| crystal | symmetry | functional | computed minimum direct band gap [eV] |
|---|---|---|---|
| Bi2Se2IBr | Pm | HSE06+D3 | 2.229 |